With TM, we obtain for MnCd2 (space group P4/mmm) (on the lattice of MnAl2) a magnetization M of 0.79 μ_B/atom.
With DFT-r2SCAN, we obtain for TiCo2Ga5 (space group I4/mmm, #139) a magnetization M of 0.09 μ_B/atom.
Calculations on Rb2Pd3US6 (space group Fmmm, #69) with DFT-r2SCAN yield a magnetization M of 0.17 μ_B/atom.
Calculations on NaInP2Se6 (space group Fdd2, #43) with DFT-r2SCAN yield a magnetization M of 0.00 μ_B/atom.
Calculations on Li2Lu3HfTa2O11N (space group P1, #1) with DFT-r2SCAN yield a magnetization M of 0.00 μ_B/atom.
Calculations on CeSn3 (space group Pm-3m, #221) with DFT-PBE (remark: in its own antiferromagnetic order) yield a magnetization M of 0.00 μ_B/atom.
Calculations on CrTi4S8 (space group R-3m, #166) with DFT-r2SCAN yield a magnetization M of 0.23 μ_B/atom.
Calculations on FeTiSnO6 (space group P2/m) with r²SCAN+U+rVV10 yield a magnetization M of 0.00 μ_B/atom.
Calculations on Co3Al2 (space group P4/mmm, #123) (+0.5% biaxial strain parallel to (001)) with DFT-PBEsol yield a magnetization M of 0.39 μ_B/atom.
With DFT-r2SCAN, we obtain for UPu4S10 (space group I4/m, #87) a magnetization M of 1.20 μ_B/atom.
With DFT-r2SCAN, we obtain for Nb3Ru4Al (space group P4/mmm, #123) a magnetization M of 0.08 μ_B/atom.
With DFT-r2SCAN, we obtain for KCoNpS3 (space group P21/m, #11) a magnetization M of 0.00 μ_B/atom.
Calculations on Cs2PuI2Cl4 (space group I4/mmm, #139) with r²SCAN+rVV10 yield a magnetization M of 0.00 μ_B/atom.
With r²SCAN+rVV10, we obtain for Na3LuY2(P2S6)3 (space group P1) a magnetization M of 0.00 μ_B/atom.
With DFT-r2SCAN, we obtain for Y3MnNi8 (space group R3m) a magnetization M of 0.45 μ_B/atom.
With OFR2, we obtain for Mo2Ru7Co (space group P3m1) a magnetization M of 0.08 μ_B/atom.
Calculations on NaOsOCl4 (space group C2/m, #12) with r²SCAN+rVV10 yield a magnetization M of 0.00 μ_B/atom.
Calculations on Mg3ZnO4 (space group Cm, #8) with DFT-r2SCAN yield a magnetization M of 0.00 μ_B/atom.
With r²SCAN+U, we obtain for Ag2PdCr2O6 (space group C2/m, #12) a magnetization M of 0.00 μ_B/atom.
With r²SCAN+U, we obtain for MnCr2RuO8 (space group Cmmm, #65) a magnetization M of 0.00 μ_B/atom.
With DFT-r2SCAN, we obtain for Ti5Rh4Ga (space group P4/mmm, #123) a magnetization M of 0.12 μ_B/atom.
With OFR2, we obtain for beta-diniobium nitride a magnetization M of 0.00 μ_B/atom.
Calculations on LiPb2NiO6 (space group P1) with DFT-r2SCAN (remark: the magnetic order is undecided) yield a magnetization M of 0.10 μ_B/atom.
With DFT-HSE06, we obtain for PuCl3 (space group P63/m) (+4.5% biaxial strain in the (0001) plane) a magnetization M of 1.25 μ_B/atom.
Calculations on UNI (space group P4/nmm, #129) with PBEsol+U+D3(BJ) (remark: doubtful: it relaxed to a cell whose proportions differ from the given one's by over 8%) yield a magnetization M of 0.67 μ_B/atom.
With DFT-r2SCAN, we obtain for LaY2Co4Ga2 (space group C2/m) a magnetization M of 0.58 μ_B/atom.
Calculations on MnRh3Pt (space group P21/m, #11) with DFT-r2SCAN yield a magnetization M of 0.00 μ_B/atom.
Calculations on Cr2O3 (space group Immm) with LDA+U (remark: not the ground state) yield a magnetization M of 1.20 μ_B/atom.
Calculations on Ti2CrSn4 (space group C2/m, #12) with DFT-r2SCAN yield a magnetization M of 0.01 μ_B/atom.
Calculations on Mg3MnRh4 (space group Pmmm, #47) with DFT-r2SCAN yield a magnetization M of 0.00 μ_B/atom.
With DFT-PBEsol, we obtain for CaRhBi2 (space group P4/nmm) a magnetization M of 0.00 μ_B/atom.
With r²SCAN+rVV10, we obtain for YCr2As3 (space group P63/mmc, #194) a magnetization M of 0.00 μ_B/atom.